Computed values

formula & space group & case & theory & remark & result \\
\hline
trigonal TlOsP$_{2}$O$_{8}$ & P-3 & - & r2SCAN meta-GGA & - & ΔE$_{hull}$ 6 meV per atom; cohesive energy (E$_{coh}$) 5.12 eV atom⁻¹; theoretical density 5.57 g/cm3; energy of formation including the spin-orbit interaction -1.797 eV atom⁻¹ \\
tetragonal ZnPd$_{5}$Hf & P4/mmm & neutral hafnium vacancy (V$_{Hf}$), supercell of 28 atoms & DFT (PBEsol) & - & density of states N(E) averaged over approximately E$_{F}$ ± 0.4 eV 0.781 states/eV per atom \\
tetragonal AlMn$_{2}$MgGe$_{2}$ & P4mm & - & r2SCAN meta-GGA & - & net magnetic moment μ 0.0 μB/atom \\
cubic Ag$_{7}$Se & Fm-3m & - & r2SCAN meta-GGA & - & reflectance (λ = 450 nm) 60 %; reflectance (λ = 550 nm) 71 %; reflectance (λ = 633 nm) 77 %; reflectance (λ = 650 nm) 77 % \\
VNi$_{3}$(112) on Cu$_{2}$GeSe$_{3}$(010) & - & - & r2SCAN+rVV10 with HSE06 band edges & this method failed a lab check: a barrier's change between two metals on one substrate & n-type Schottky barrier height -0.13 eV; p-type Schottky barrier height 0.61 eV \\
tetragonal KBa$_{2}$O$_{5}$P & I4/mcm & - & r2SCAN+U, at the ground state's structure & - & estimated energy separation from the Ce³⁺ 5d state to the conduction band minimum 0.99 eV \\
orthorhombic SnGeTe$_{2}$(100) surface & Pnma & top layer half a layer of Te, then Ge, Sn, half a layer of Te, 2 Te, Sn, Ge, Ge, Sn, 2 Te and 2 Te, from the bulk band edges & r2SCAN+rVV10 & - & VBM depth below vacuum 4.8 eV \\
ZnIrCl6 & C2 & - & r2SCAN+rVV10 & - & ρλ along the worst axis 77.8 ×10⁻¹⁶ Ω m²; current spin polarization -100 % \\